Mo2NiSi2 (C2/m)
functional: r²SCAN
shortest distance from Si to its first shell of neighbours: 2.155 Å
longest distance from Si to its first shell of neighbours: 2.770 Å